compound & space group & case & theory & remark & result \\
\hline
C10H4N4S4 & P21/c, monoclinic & at 4 GPa & r2SCAN+D3(BJ) & - & mean electron effective mass 2.29 electron masses \\
CaLa2B10O19 & C2, monoclinic & - & r²SCAN & without LO-TO splitting & highest zone-center phonon frequency 1449 cm⁻¹ \\
VSiF7 & P-1, triclinic & - & r2SCAN+U+rVV10 & - & density 2.87 g/cm³; energy above competing phases 36 meV/atom \\
CuAu-ordered CuInS2 & - & - & r²SCAN & - & largest shear thickness coupling k2 2.7 %; largest clamped film e31f 0.34 C/m²; largest harvesting figure 1.0 GPa \\
CaCrP2O7 & P-1, triclinic & - & r2SCAN+U & - & electron density of states mass 10 m_e; effective density of conduction states at 300 K 8.2e+20 per cm³; distance to the next conduction band of its spin 0.00 eV; hole density of states mass 15 m_e; effective density of valence states at 300 K 1.5e+21 per cm³; distance to the next valence band of its spin 0.03 eV \\
a-Si0.46Zr0.24Al0.19B0.11O1.26N0.4 & - & - & r2SCAN+rVV10 & a learned potential made the glass & density 3.323 g/cm³; Young's modulus 101.425 GPa; mean coordination of the cations 4.405; mean bond length 1.822 Å; formation energy -2.594 eV/atom \\
DyAuPb & F-43m, cubic & - & r²SCAN & - & states at the Fermi level per eV per atom of its element (Dy 5d) 0.065; states at the Fermi level per eV per atom of its element (Au 5d) 0.003; states at the Fermi level per eV per atom of its element (Pb 6s) 0.00; states at the Fermi level per eV per atom of its element (Pb 6p) 0.018 \\
MgPd8Sb2 & Immm, orthorhombic & - & r²SCAN & - & mean interband ε2 from 800 to 2500 nm 40 \\
TiCrAs2 & P-3m1 & - & r²SCAN & - & elastic constant (C11) 173 GPa; elastic constant (C12) 64.1 GPa; elastic constant (C13) 76.6 GPa; elastic constant (C33) 181 GPa; elastic constant (C44) 109 GPa; elastic constant (C14) 4.0 GPa \\
Sr5N2S2(010) & C2/m, monoclinic & 9.7 Å film & TASK & - & surface electron affinity 0.3 eV \\
Co2AgCu2Al5 & Cm & (010) surface, 6.0 Å film & r²SCAN & - & theoretical band gap 0.0 eV \\
hexagonal AuSn(0001) on rhombohedral LaAlO3(01-12) & - & - & r2SCAN+rVV10 & - & shortest distance across 2.05 Å \\
C8H24Cl2S2Sb2Sn & P21/c, monoclinic & - & r2SCAN+rVV10 & - & volume 11 Å³ per atom \\
MgBe3Al4B4 & P-43m, cubic & no spin & r²SCAN & - & shear modulus 116 GPa; Young's modulus 269 GPa \\
ceria (CeO2) & Fm-3m, cubic & - & r2SCAN shifted to the HSE06 gap & - & onset of direct absorption at 10 per μm 3.82 eV; direct absorption at 589 nm 0.00 per μm; efficiency of an ideal solar cell 0.5 μm thick by direct absorption 0.6 % \\
orthorhombic BiMnO3 & - & - & r2SCAN+U & - & other spins edge below the valence band top 0.73 eV; other spins edge above the conduction band bottom 1.96 eV \\